Calculated properties

[DFT (r2SCAN)] Ag2Au5In3 (space group C2/c): unit cell volume = 782.0 Å³, number of atoms in the cell = 40
[PBE0] ClFYb (space group P4/nmm): volume of the unit cell (6 atoms) = 107.8 Å³
[DFT (r2SCAN)] AgAuK2Te2 (space group P-6m2): unit cell volume (6 atoms) = 189.6 Å³
[SevenNet-0 (machine-learned potential)] Ti4TaFe5 (space group P4/mmm): cell volume = 132.0 Å³, number of formula units Z = 1
[vdW-DF-cx] TiSe3 (space group P21/m): volume of the conventional unit cell = 165.2 Å³, number of formula units Z = 2
[PET-OMat-S (machine-learned potential)] Pb2Pt2Zn (space group P-3m1): unit cell volume = 114.4 Å³, number of formula units Z = 1, volume per atom = 22.88 Å³
[PET-MAD-S 1.6 (machine-learned potential)] AuAlMo2O8 (space group P2): conventional cell volume (Z = 1) = 134.1 Å³
[AM05] Mn3CuF8 (space group P2/m): cell volume V (12 atoms) = 146.8 Å³